Simulation summary

According to r2SCAN+U, Lu₂Co(SeO₄)₂(TeO₃)₂ (space group P1̄) has a conventional cell volume (Z = 1) of 310.2 Å³ and a volume per atom of 14.77 Å³.